Simulation summary

DFT-r2SCAN run on InAl3NPAs2 in Amm2 finished: mean nearest-neighbor distance dNN(In) = 2.441 Å